DFT results

Calculations on PdSnAs in P21/c with r²SCAN yield an ω_p of 2.68 eV, an RMS Fermi velocity of 5.83 ×10⁵ m/s, a ρ_0λ product of 42.0 ×10⁻¹⁶ Ω m², an ω_p,min of 2.24 eV, a maximum plasma frequency of 3.40 eV and a ρ × λ (best axis) of 26.4 ×10⁻¹⁶ Ω m².
Calculations on Se-site N in Sr2Si2Se5 in P21/c (site 4e at 0.09 0.08 0.94, in the growth that favours it most) with r2SCAN+rVV10 with HSE06 band edges (remark: further charges may be stable) yield an E_f(q = +1, E_F = E_VBM) of 3.28 eV, an E_f(q = 0, E_F = E_VBM) of 2.72 eV and an E_f(q = -1, E_F = E_VBM) of 3.25 eV.